Simulation summary

## ScRhZnAu (Pmmm)
PET-MAD-S 1.6 (machine-learned potential) results
remark: without LO-TO splitting
top optical phonon: 253 cm⁻¹

## CaO2 (Pna21)
DFT (r2SCAN) results
percent change of axes for 1 percent of volume (a): 0.33
percent change of axes for 1 percent of volume (b): 0.33
percent change of axes for 1 percent of volume (c): 0.34

## Hf2TiNi2 (P4/mbm)
DFT (r2SCAN) results
mean Bader basin volume (Hf): 14.9 Å³
mean Bader basin volume (Ti): 14.2 Å³
mean Bader basin volume (Ni): 18.7 Å³

## SrPtSn2Ge (I4mm, tetragonal)
DFT (r2SCAN) results
wavelength (dip in reflectance): 690 nm
reflectance (dip in reflectance): 53 %